compound & space group & system & method & remark & result \\
\hline
Mg2Ga2Se3S2 & P-3m1 & - & r²SCAN+rVV10 shifted to the HSE06 gap & - & refractive index at 589 nm (across c) 2.57; refractive index at 589 nm (along c) 2.65 \\
Cl9 Cu1 Mn2 Tl3 & C2/m & - & r²SCAN+U & - & energy above hull 19 meV/atom; density 4.97 g/cm³; formation energy with spin-orbit coupling -1.241 eV/atom \\
Ca1 Np1 O8 P2 & C2 & - & HSE06 & - & calculated least direct gap 3.52 eV \\
Ca1 Zn5 Zr4 & P4/mmm & (101) slab, 9.9 Å film & GAM & doubtful: it includes the strain energy of another functional's geometry & surface energy 1.8 J/m2 \\
Nb2 O11 P2 Sr1 & R-3m & (0001) slab, terminated by half a plane of Sr, with O beneath, from the bulk band edges & r2SCAN & - & surface electron affinity 3.3 eV \\
melilite-type Sr₂ZnGe₂OS₆ & - & (110) slab, terminated by half a plane of Zn, with 2 S beneath & r2SCAN & - & calculated gap at face 2.04 eV \\
Ge1 Nb2 Sb2 Si1 & P-4m2 & - & r2SCAN & - & resistivity times mean free path along worst axis 57.8 ×10⁻¹⁶ Ω m² \\
F-43m GaSb(110) on P42/mnm SnO2(110) & - & - & r²SCAN+rVV10 & - & work of separation 1.03 J/m²; shortest distance across 1.93 Å; interface dipole -1.35 eV \\
C₆H₄CdNO₅P & P2₁/c & - & r²SCAN+rVV10 & - & distance to the next valence band 0.10 eV \\
RbCuGaF6 & C2 & - & r2SCAN & - & highest phonon frequency 561 cm-1; highest longitudinal phonon frequency at gamma 561 cm-1; mean phonon frequency 258 cm-1; Debye temperature of the mean phonon frequency 495 K; widest phonon gap 20 cm-1; zero point energy 47.9 meV/atom \\
zinc-blende boron phosphide & F-43m & -2.4% uniaxial strain along [001] & GFN1-xTB (tight binding) & - & lowest optical phonon at the zone centre (negative if imaginary) 793.0 cm⁻¹ \\
Ca1 Zn2 & Imma & - & r2SCAN & - & plasma frequency 4.58 eV; rms Fermi velocity 5.97 ×10⁵ m/s; resistivity times mean free path 15.6 ×10⁻¹⁶ Ω m²; lowest plasma frequency 4.09 eV; highest plasma frequency 5.04 eV; resistivity times mean free path along best axis 14.2 ×10⁻¹⁶ Ω m² \\